With HSE06, we obtain for Lu2SiI2 (R-3m) a calculated minimum direct energy gap of 1.02 eV.

With HSE06, we obtain for Cd2Ba5Li4S9 (R3m) a calculated minimum direct energy gap of 2.76 eV.